DFT-r2SCAN run on Mg2ZnIn3 in Cm finished: V_zz at the Zn nucleus = 2.84 ×10²¹ V/m², electric field gradient asymmetry η at the zinc nucleus = 0.33, Zn quadrupolar coupling constant C_Q (absolute value) = 8.39 MHz, highest Zn NQR frequency = 2.46 MHz